[r2SCAN] Nb6MnRh (Pm-3): magnon bandwidth = 101 meV
[r2SCAN] Ba3Lu2OsO9 (P-3m1): magnon bandwidth = 68 meV